{"formula": "NaAmW2O8", "sg": "I-4, tetragonal", "xc": "DFT (r2SCAN)", "other spins edge below the valence band top [eV]": 1.84, "other spins edge above the conduction band bottom [eV]": 1.89}
{"formula": "Cu2Ta3NbO11", "sg": "Cc, monoclinic", "xc": "DFT (r2SCAN)", "shear modulus [GPa]": 58, "Young's modulus [GPa]": 158}
{"formula": "TlMgScTe3", "sg": "P21/m, monoclinic", "xc": "r2SCAN+rVV10", "band centre from the valence band top (filled shells, Te 5s) [eV]": -10.82, "electrons per atom (filled shells, Te 5p)": 4.8, "band centre from the valence band top (filled shells, Te 5p) [eV]": -2.29}
{"formula": "NbRh4Pt4", "sg": "I4/mmm", "xc": "DFT (r2SCAN)", "nearest neighbours (Pt–Pt) [Å]": 2.72, "nearest neighbours (Nb–Rh) [Å]": 2.74}
{"formula": "CaNbO3", "sg": "R3c, rhombohedral", "xc": "DFT (r2SCAN)", "interband ε2 (3 eV)": 0.69, "interband ε2 (5 eV)": 1.5}
{"formula": "Ca2NiZn2", "sg": "C2/m", "xc": "DFT (r2SCAN)", "colour CIELAB (L*)": 83, "colour CIELAB (a*)": 0.00, "colour CIELAB (b*)": -1, "colour CIELAB (C*)": 1}
{"formula": "ZrPt2Cu", "sg": "Pmmn, orthorhombic", "xc": "DFT (r2SCAN)", "elastic constant (C44) [GPa]": 59.4, "elastic constant (C55) [GPa]": 62.5, "elastic constant (C66) [GPa]": 57.4}
{"formula": "Ti3V3Au2", "sg": "R32, rhombohedral", "xc": "DFT (r2SCAN)", "bulk modulus [GPa]": 146}
{"formula": "In0.125Al0.5625Ga0.3125As/Al0.9375Ga0.0625As0.625P0.375 heterojunction on GaAs(001)", "xc": "HSE06 with spin–orbit coupling", "electron barrier from the first layer into the second [eV]": -0.330, "hole barrier from the first layer into the second [eV]": 0.392, "calculated first layer's gap [eV]": 1.864, "calculated second layer's gap [eV]": 1.927}
{"formula": "CdInGaGeN4", "sg": "P21, monoclinic", "xc": "DFT (r2SCAN)", "energy of formation [eV per atom]": -0.2}
{"formula": "Sn4Te3Se", "sg": "P2/c, monoclinic", "xc": "r2SCAN+rVV10", "states at the Fermi level per eV per atom of its element (Sn 5s)": 0.00, "states at the Fermi level per eV per atom of its element (Sn 5p)": 0.005, "states at the Fermi level per eV per atom of its element (Te 5s)": 0.001, "states at the Fermi level per eV per atom of its element (Te 5p)": 0.001, "states at the Fermi level per eV per atom of its element (Se 4p)": 0.001}
{"formula": "Pb2TmSbO6", "sg": "C2/c, monoclinic", "xc": "r2SCANh", "remark": "without LO-TO splitting", "top optical phonon [cm⁻¹]": 762}